Task: estimate the r2SCAN meta-GGA result for InBaGe in P6₃/mmc, No. 194.
Answer: absorption of a small sphere in water (400 to 700 nm) 12 μm²/μm³ and absorption of a small sphere in water (700 to 1350 nm) 8.3 μm²/μm³

Task: estimate the r2SCAN meta-GGA result for the (010) surface of BiScO4 in Cmmm.
Answer: surface ionization energy 7.76 eV

Q: What does r2SCAN meta-GGA give for V4Ge2C in Pbam?
A: The field gradient Vzz (Ge) is -11.1 ×10²¹ V/m², the field gradient's asymmetry (Ge) is 0.30, the quadrupole coupling size (Ge) is 52.8 MHz, the highest NQR line (Ge) is 8.73 MHz, the field gradient Vzz (C) is -0.22 ×10²¹ V/m² and the field gradient's asymmetry (C) is 0.40.

Q: What does r2SCAN meta-GGA give for Sn₂Ni₄Y in I4/mcm, No. 140?
A: The nearest neighbours (Ni–Ni) is 2.47 Å, the nearest neighbours (Ni–Sn) is 2.51 Å and the nearest neighbours (Y–Ni) is 2.99 Å.